DFT results

SnInCuSe$_4$ (space group Imma) by r²SCAN+rVV10 -> rigidity modulus 26.4 GPa, Young's modulus (Y) 70.2 GPa, lateral contraction ratio ν 0.33, crystal density 6.10 g/cm³, bulk modulus of elasticity 68.5 GPa, elastic anisotropy (universal index) 1.3; vs observed: SnInCuSe4 (tetragonal): density = 5.58 g/cm³ (calculated from X-ray cell)
monoclinic CuEr2B4O10 (space group #14) by DFT (r2SCAN) -> rigidity modulus 121 GPa, Young's modulus (Y) 304 GPa, lateral contraction ratio ν 0.26, crystal density 6.59 g/cm³, bulk modulus of elasticity 207 GPa, elastic anisotropy (universal index) 0.09
InBS$_2$ (space group R$\bar{3}$m) by DFT (r2SCAN) -> rigidity modulus 11.0 GPa, Young's modulus (Y) 27.7 GPa, lateral contraction ratio ν 0.27, crystal density 3.77 g/cm³, bulk modulus of elasticity 19.1 GPa, elastic anisotropy (universal index) 4.1
Ti2VS6 (space group P-1) by r²SCAN+rVV10 -> rigidity modulus 29.1 GPa, Young's modulus (Y) 70.5 GPa, lateral contraction ratio ν 0.21, crystal density 3.33 g/cm³, bulk modulus of elasticity 33.0 GPa, elastic anisotropy (universal index) 3.4
Mg$_2$PSe (space group R3m) by DFT (r2SCAN) -> rigidity modulus 38.8 GPa, Young's modulus (Y) 97.6 GPa, lateral contraction ratio ν 0.26, crystal density 3.35 g/cm³, bulk modulus of elasticity 67.4 GPa, elastic anisotropy (universal index) 0.44
Sc2TiO5 (space group Cmc21) by r²SCAN+rVV10 -> rigidity modulus 71 GPa, Young's modulus (Y) 187 GPa
InGd$_2$ (space group P6$_3$/mmc) by DFT (r2SCAN) -> rigidity modulus 26.0 GPa, Young's modulus (Y) 67.3 GPa, lateral contraction ratio ν 0.29, crystal density 8.23 g/cm³, bulk modulus of elasticity 53.8 GPa, elastic anisotropy (universal index) 0.44
Co$_4$YGe$_6$ (space group I$\bar{4}$2m) by DFT (r2SCAN) -> rigidity modulus 67.4 GPa, Young's modulus (Y) 175 GPa, lateral contraction ratio ν 0.30, crystal density 7.64 g/cm³, bulk modulus of elasticity 144 GPa, elastic anisotropy (universal index) 1.7
IrPdSr$_2$O$_6$ (space group C2/m) by DFT (r2SCAN) -> rigidity modulus 40.1 GPa, Young's modulus (Y) 109 GPa, lateral contraction ratio ν 0.36, crystal density 7.00 g/cm³, bulk modulus of elasticity 119 GPa, elastic anisotropy (universal index) 3.2
HfMgK$_2$O$_4$ (space group P2/m) by DFT (r2SCAN) -> rigidity modulus 64 GPa, Young's modulus (Y) 160 GPa
Al$_2$Rh$_4$FeSc (space group P4/mmm) by DFT (r2SCAN) -> rigidity modulus 100 GPa, Young's modulus (Y) 257 GPa, lateral contraction ratio ν 0.28, crystal density 8.39 g/cm³, bulk modulus of elasticity 196 GPa, elastic anisotropy (universal index) 0.02
C$_3$H$_3$NO$_2$S$_2$ (space group P2$_1$/c) by r²SCAN+rVV10 -> rigidity modulus 8.2 GPa, Young's modulus (Y) 21.1 GPa, lateral contraction ratio ν 0.29, crystal density 1.92 g/cm³, bulk modulus of elasticity 15.3 GPa, elastic anisotropy (universal index) 4.7
GeSi (space group P$\bar{3}$m1) by DFT (r2SCAN) -> rigidity modulus 62.3 GPa, Young's modulus (Y) 150 GPa, lateral contraction ratio ν 0.20, crystal density 3.91 g/cm³, bulk modulus of elasticity 84.4 GPa, elastic anisotropy (universal index) 0.22
Ru$_3$La$_2$B$_5$ (space group C2) by DFT (r2SCAN) -> rigidity modulus 70.3 GPa, Young's modulus (Y) 184 GPa, lateral contraction ratio ν 0.31, crystal density 7.30 g/cm³, bulk modulus of elasticity 156 GPa, elastic anisotropy (universal index) 0.98
Nb$_5$Si$_4$ (space group P6$_3$/mcm) by DFT (r2SCAN) -> rigidity modulus 103 GPa, Young's modulus (Y) 263 GPa, lateral contraction ratio ν 0.27, crystal density 6.79 g/cm³, bulk modulus of elasticity 195 GPa, elastic anisotropy (universal index) 0.04
YScPd4Zn2 (space group R-3m) by DFT (r2SCAN) -> rigidity modulus 22.1 GPa, Young's modulus (Y) 61.8 GPa, lateral contraction ratio ν 0.40, crystal density 8.42 g/cm³, bulk modulus of elasticity 95.6 GPa, elastic anisotropy (universal index) 5.4